Calculated properties

At the r2SCAN+rVV10 level, Sr2Au2SbAs (P-6m2, #187) shows an absorption cross section per unit volume of a small sphere in water from 400 to 700 nm of 12 μm²/μm³ and an absorption cross section per unit volume of a small sphere in water from 700 to 1350 nm of 2.5 μm²/μm³.

At the rVV10+SOC level, RaMgPH (P3m1, #156) (+0.5% biaxial strain in the (0001) plane) shows a strain energy of 0.411 meV/atom and a mean in-plane stress σ∥ (positive = tensile) of 0.537 GPa.

According to r2SCAN shifted to the HSE06 gap, K3O(NO2) (I4cm) has a refractive index in the long-wavelength limit of 1.90, an ion-clamped dielectric constant of 3.62, a n(589 nm) of 1.30, a birefringence Δn at long wavelengths of 0.027, a birefringence at 589 nm of 0.314 and a direct absorption edge (α = 1 μm⁻¹) of 1.39 eV.

According to r2SCAN+U, Bi2CoRuO8 (Cmmm, #65) has a nearest-neighbour bond length d(Ru–O) of 1.95 Å, a nearest-neighbour bond length d(Co–O) of 1.97 Å and a nearest-neighbour bond length d(Bi–O) of 2.11 Å.

At the r²SCAN level, Sc6Mg5Sn (Cmmm) shows a shear modulus μ of 32 GPa and a Young modulus of 80 GPa.

At the r2SCAN+U level, Na2PbCuF6 (P2_1/c, #14) shows a formation energy from the elements of -2.48 eV atom⁻¹.

At the r2SCAN+rVV10 level, C6H12F6N2OSi (P21) shows an energy above the convex hull of 108 meV/atom, a crystal binding energy relative to isolated atoms of 4.56 eV atom⁻¹ and a density of 1.84 g/cm^3.

At the r2SCAN with HSE06 band edges level, a-HfO2 with a largely disordered AlLu metal gate, with 4.5 interfacial O atoms per nm² (remark: a learned potential made the glass; doubtful) shows a ΦBp of 4.51 eV.

According to r2SCAN + spin-orbit coupling, Co2NiGa2 (Cmcm) has a spin magnetization μ₀M of 0.52 T.

According to r²SCAN, Sc5S7 (C2/m, #12) has a density of 3.22 g/cm^3, a decomposition energy ΔEd (compound minus competing phases) of 51 meV/atom, a crystal binding energy relative to isolated atoms of 5.56 eV atom⁻¹ and an electronic density of states at the Fermi level N(EF) of 0.17 per eV per atom.

At the r²SCAN level, LaFeBN (P4/nmm, #129) shows a per-atom electron population of the occupied B(2p) states of 2.2, a centre of gravity of the occupied B 2p states with respect to the Fermi energy of -3.82 eV, a per-atom electron population of the occupied N(2p) states of 3.9 and a centre of gravity of the occupied N 2p states with respect to the Fermi energy of -3.99 eV.

At the r2SCAN+rVV10 level, I4/mmm Y2BiO2(001) on F-43m SiGe(110) (remark: this method failed a lab check: work of separation) shows an ideal work of separation of 2.61 J m-2.